Calculated properties

Within r2SCAN+U, Li5Mo6O12 (#2) is found to have a unit cell volume (23 atoms) of 247.0 Å³.
Within DFT (r2SCAN), BaCu2O2 (#69) is found to have a unit cell volume of 297.2 Å³ and a number of formula units Z of 4.
BaAuIn2Si (#107) was studied in DFT (r2SCAN), where its unit cell volume (10 atoms) equals 252.4 Å³.
Within SevenNet-0 (machine-learned potential), MgTaCo6 (#123) is found to have a unit cell volume (Z = 1) of 96.63 Å³.
GdCr2Si2 (#139) was studied in DFT (r2SCAN), where its unit cell volume (10 atoms) equals 172.2 Å³.
NbNiGa (#63) was studied in DFT (r2SCAN), where its unit cell volume (24 atoms) equals 334.3 Å³ and its volume per atom equals 13.93 Å³.
Ca4IrRh2PtSi4 (Pm) was studied in DFT (r2SCAN), where its unit cell volume (Z = 1) equals 237.5 Å³.
Ga3AlSb4 (#38) was studied in DFT-LDA, where its cell volume (16 atoms) equals 448.6 Å³.
Within PET-MAD-S 1.6+D3(BJ) (machine-learned potential), InAl4As4Sb (#160) is found to have a cell volume V (hexagonal axes, 30 atoms) of 746.3 Å³.
Within DFT (r2SCAN), Mn3C (Pnma) is found to have a cell volume V of 143.0 Å³ and a number of atoms in the cell of 16.
UTe2I2 (C2/m) was studied in r2SCAN+rVV10, where its cell volume V equals 774.0 Å³ and its number of formula units Z equals 4.
U2SbN2 (#139) was studied in DFT (r2SCAN), where its conventional cell volume (10 atoms) equals 188.2 Å³.